{"formula": "cubic TiW(111) [bcc (111)] deposited on InSe(0001) (P63/mmc)", "xc": "r2SCAN+rVV10", "shortest distance across the interface [angstrom]": 2.48, "interface dipole potential [eV]": -1.83}
{"formula": "tetragonal Tl2FeCrF6", "sg": "I4/mmm", "xc": "r2SCAN+U shifted to the HSE06 gap", "ordinary index no at 589 nm (E ⊥ c)": 1.84, "nc(589 nm)": 1.85}
{"formula": "orthorhombic La2BiCuS5", "sg": "Pnma", "case": "hole-type charge carriers", "xc": "HSE06 + SOC", "maximum PF/τ at room temperature [×10¹⁰ W/(m K² s)]": 8.1, "maximum PF/τ at 600 K [×10¹⁰ W/(m K² s)]": 15, "maximum PF/τ at 900 K [×10¹⁰ W/(m K² s)]": 18}
{"formula": "cubic YP(100) deposited on cubic CaS(100)", "xc": "r2SCAN+rVV10", "shortest distance across the interface [angstrom]": 2.85, "interface dipole potential [eV]": 0.765}